formula & symmetry & method & mass fraction released as Se in the first step [%] \\
\hline
BiCuP$_2$Se$_6$ & #148 & r2SCAN+rVV10 & 4.9 \\